First-principles data

CsCl3 (space group Pnma) by a calculation of effective masses (r2SCAN on HSE06's structure, without spin-orbit coupling) → DOS effective mass of electrons m_de 20.89 m_0, m*_DOS,h 12.92 m_0, average hole effective mass 5.56 m_0, closest approach in energy of the next band to the lowest conduction band in the vicinity of the CBM 0.00 eV, electron effective mass in the lightest direction 24.63 m_0, absolute CBM offset between spin channels 0.00 eV